First-principles data

With r²SCAN with spin–orbit coupling, we obtain for electrons in the conduction band of Ca$_{5}$SrSe$_{6}$ [C2/m, No. 12] a Seebeck coefficient at 600 K (doping 1e+18 per cm³) of -585 μV/K, a Seebeck coefficient at 600 K (doping 1e+19 per cm³) of -387 μV/K, a Seebeck coefficient at 600 K (doping 1e+20 per cm³) of -198 μV/K and a Seebeck coefficient at 600 K (doping 1e+21 per cm³) of -57 μV/K.

With r²SCAN with spin–orbit coupling, we obtain for positive charge carriers (holes) in YKS$_{2}$ [R$\bar{3}$m, No. 166] a Seebeck coefficient at 600 K (doping 1e+18 per cm³) of 651 μV/K, a Seebeck coefficient at 600 K (doping 1e+19 per cm³) of 454 μV/K, a Seebeck coefficient at 600 K (doping 1e+20 per cm³) of 265 μV/K and a Seebeck coefficient at 600 K (doping 1e+21 per cm³) of 113 μV/K.

Calculations on electrons in YPdAs [Pnma] with HSE06 with spin–orbit coupling yield a Seebeck coefficient at 600 K (doping 1e+18 per cm³) of -8 μV/K, a Seebeck coefficient at 600 K (doping 1e+19 per cm³) of -34 μV/K, a Seebeck coefficient at 600 K (doping 1e+20 per cm³) of -134 μV/K and a Seebeck coefficient at 600 K (doping 1e+21 per cm³) of -74 μV/K.

With HSE06 with spin–orbit coupling, we obtain for positive charge carriers (holes) in Al$_{2}$Se$_{3}$ (aluminum selenide) [Cc, No. 9] a Seebeck coefficient at 600 K (doping 1e+18 per cm³) of 689 μV/K, a Seebeck coefficient at 600 K (doping 1e+19 per cm³) of 491 μV/K, a Seebeck coefficient at 600 K (doping 1e+20 per cm³) of 295 μV/K and a Seebeck coefficient at 600 K (doping 1e+21 per cm³) of 113 μV/K.

With HSE06 with spin–orbit coupling, we obtain for positive charge carriers (holes) in In$_{2}$S$_{5}$ [Cc, No. 9] a Seebeck coefficient at 600 K (doping 1e+18 per cm³) of 717 μV/K, a Seebeck coefficient at 600 K (doping 1e+19 per cm³) of 518 μV/K, a Seebeck coefficient at 600 K (doping 1e+20 per cm³) of 321 μV/K and a Seebeck coefficient at 600 K (doping 1e+21 per cm³) of 129 μV/K.